Simulation summary

Task: estimate the DFT (r2SCAN) result for TiRb2TeO6 (space group R3) (at 300 kelvin).
Answer: median mean free path Λ of thermal energy carriers 23 nm, median group velocity of heat-carrying phonons 2.7 km/s and median lifetime of heat-carrying phonons 8.2 ps

Q: What does DFT-PBEsol give for silver mercuric iodide (space group P-42m) (remark: doubtful)?
A: The static k value is 9.0.

Q: What does DFT (r2SCAN) give for Sr2Pd3ZnGe4 (space group P-4m2)?
A: The hyperbolic window width is 0.00 eV and the avg. Im ε_inter for λ from 800 to 2500 nm is 30.

Task: estimate the PET-MAD-S 1.6 (machine-learned potential) result for Ga3LaMg4 (space group P4/mmm).
Answer: bulk modulus B_0 52 GPa

Q: What does DFT (r2SCAN) give for Ga4PdIr2Ba (space group R-3m)?
A: The interband imaginary permittivity ε″ at 3 eV is 8.4 and the interband imaginary permittivity ε″ at 5 eV is 5.8.

Task: estimate the DFT (r2SCAN) result for BaY2MnS5 (space group I4/mcm).
Answer: bulk modulus B_0 67 GPa

Task: estimate the DFT (r2SCAN) result for AgCuPu2O8 (space group P-1).
Answer: electron effective mass at 18° from the normal to the ac plane 2.1 m_e, electron m* at 24° relative to [11−1] 11 m_e and electron m* at 4° relative to [101] 24 m_e

Task: estimate the r2SCAN+D3(BJ) result for SnLiCsCl6 (space group P312).
Answer: average electron effective mass 1.22 m_e

Q: What does DFT (r2SCAN) give for La2Er2Mg2InAl (space group Fmm2)?
A: The ΔE_f is -0.29 eV per atom.

Task: estimate the r2SCAN+rVV10 result for orthorhombic palladium diselenide (at 300 kelvin).
Answer: phonon frequency below which 50% of the heat is carried 45 cm^-1 and phonon frequency below which 90% of the heat is carried 157 cm^-1

Task: estimate the r2SCAN + SOC result for CoK2Cl4F2 (space group C2/m).
Answer: orbital moment μ_L of Co for b-axis magnetisation 0.054 μB and orbital moment μ_L of Co for spins parallel to [0.18 0 1] 0.022 μB

Task: estimate the TPSSh result for Ca4BiS2I (space group I4/mmm).
Answer: calculated band-gap energy 1.65 eV

Task: estimate the DFT (r2SCAN) result for SnTa3B2 (space group P63/mmc).
Answer: real part of the dielectric function at 633 nm 4.4 and ε_2 at 633 nm 20

Q: What does hybrid DFT (HSE06) give for BaZrO3 (space group Imma)?
A: The ρ is 6.231 g cm⁻³, the lattice constant a is 5.929 angstrom, the length of lattice vector b is 8.384 angstrom and the cell parameter along the c axis is 5.931 angstrom.
In the lab, BaZrO3 (cubic perovskite, Pm-3m) shows a density of 6.23 g/cm³ (theoretical density).

Task: estimate the r2SCAN and r2SCAN+rVV10 result for Hf3ZrS8 (space group R-3m).
Answer: ε_inf 7.38, ionic contribution to the dielectric constant 19.2, refr. index 2.72, double refraction 0.851, optical reflectivity at photon energies below E_g 0.213 and high-frequency polarizability α_∞ 44.9 Å³ per formula unit

Task: estimate the r2SCAN + SOC result for electron carriers in Pb3Li14Rb2O14 (space group Immm).
Answer: (PF/τ)_max (300 K) 3.1 ×10¹⁰ W/(m K² s), (PF/τ)_max (600 K) 8.4 ×10¹⁰ W/(m K² s) and (PF/τ)_max (900 K) 14 ×10¹⁰ W/(m K² s)

Task: estimate the r2SCAN+rVV10 with HSE06 band edges result for Se-site P in TeSe (space group P1) (Wyckoff 1a (0.73, 0.77, 0.84), at the chemical potential limit that most favors the defect) (remark: further charges may be stable).
Answer: defect formation energy of the +3 charge state for E_F at the valence band edge 1.41 eV, defect formation energy of the +2 charge state for E_F at the valence band edge 1.40 eV, defect formation energy of the +1 charge state for E_F at the valence band edge 1.04 eV and defect formation energy of the -1 charge state for E_F at the valence band edge 1.20 eV

Q: What does DFT (r2SCAN) give for La3Si (space group Cmcm)?
A: The density of states at the Fermi level is 0.65 per eV per atom.

Q: What does hybrid DFT (HSE06) give for Sn2AuPt9 (space group P4/mmm) (+1% (001) biaxial strain)?
A: The cell volume per atom is 16.1 Å^3/atom.

Task: estimate the SCAN+rVV10 result for VTiB2 (space group Pmc21) ((2,2) superlattice).
Answer: mean density of states in a window of roughly ±0.4 eV centred on E_F 0.409 states/eV per atom

Task: estimate the DFT (LDA) result for the (0001) surface of PtSe (space group R-3m).
Answer: surface energy 0.26 J/m^2

Task: estimate the r2SCAN+rVV10 result for Ba2P7Cl (space group P21/m).
Answer: modulus of rigidity (G) 16.7 GPa, Young's modulus 43.0 GPa, negative ratio of transverse to axial strain 0.29, ρ 3.47 g cm⁻³, bulk modulus 33.6 GPa and universal elastic anisotropy (A_U) 0.65

Q: What does r2SCAN+U give for KTi4Cl11 (space group P1)?
A: The average volume of potassium atoms by Bader partitioning is 24.6 Å3, the average volume of titanium atoms by Bader partitioning is 10.4 Å3 and the average volume of chlorine atoms by Bader partitioning is 30.7 Å3.

Task: estimate the DFT (r2SCAN) result for Al2AuPtTi2 (space group P-6m2).
Answer: average Bader charge of Ti 1.33 e, average Bader charge of Pt -3.21 e, average Bader charge of Au -2.77 e and average Bader charge of Al 1.65 e

Task: estimate the r2SCAN+rVV10 shifted to the HSE06 gap result for Np2UTl3Te6 (space group C2/m).
Answer: calculated blueshift of the absorption onset from the bandgap 0.53 eV, lowest photon energy with direct absorption coefficient α_dir ≥ 10 μm⁻¹ 1.43 eV, α_direct at λ = 589 nm 12 per μm and η_max of an ideal 0.5 μm thick solar cell (direct transitions only) 17.2 %

Task: estimate the DFT (r2SCAN) result for SnPd2Zr2 (space group P4/mbm).
Answer: L* (CIELAB colour) 79, a* value 1, CIELAB b* 0.00 and C* (CIELAB color) 1

Task: estimate the r2SCAN+rVV10 shifted to the HSE06 gap result for Ga3AsTe3 (space group Pmn21).
Answer: calculated blueshift of the absorption onset from the bandgap 0.51 eV, lowest photon energy with direct absorption coefficient α_dir ≥ 10 μm⁻¹ 2.27 eV, α_direct at λ = 589 nm 4.8 per μm and η_max of an ideal 0.5 μm thick solar cell (direct transitions only) 17.7 %

Q: What does r2SCAN+U give for WMoO4 (space group Cmmm)?
A: The linear strain along a (%) per 1% increase in volume is 0.37, the percent change in lattice parameter b per 1% change in volume is 0.45 and the percent c-axis strain at 1% volumetric strain is 0.18.

Task: estimate the r2SCAN+rVV10 result for ZnHgSi2As4 (space group I-42m).
Answer: ρ 5.74 g cm⁻³, signed distance to the hull of all other phases (positive above) 90 meV per atom, E_coh per atom 3.11 eV per atom and DOS at E_F 0.00 per eV per atom

Q: What does PET-OMat-S (machine-learned potential) give for AlInCdSe3Te (space group P1)?
A: The min. optical phonon freq. at Γ (imag. as negative) is 54.51 cm^-1.

Q: What does DFT (r2SCAN) give for Ni2Si3 (space group P63/mmc)?
A: The ΔE_f is -0.38 eV per atom.

Q: What does DFT (r2SCAN) give for AlCa4Ge3 (space group Pmm2)?
A: The avg. Im ε_inter for λ from 800 to 2500 nm is 8.4.